Computed values

brannerite-type zinc metavanadate (C2/m) was studied in r2SCAN+U, where its unit cell volume (18 atoms) equals 199.8 Å³.
Within r²SCAN, orthorhombic Ag3Ca2Ge (Fmmm) is found to have a volume of the conventional unit cell of 1098 Å³ and a number of formula units Z of 8.
Within PET-OMAD-S (machine-learned potential), rhombohedral CNTiZr (R3m) is found to have a volume of the conventional unit cell (hexagonal axes) of 131.2 Å³ and a number of atoms in the cell of 12.
Within r2SCAN+rVV10, Heusler Au2InTh is found to have a cell volume V of 359.2 Å³ and a number of atoms in the cell of 16.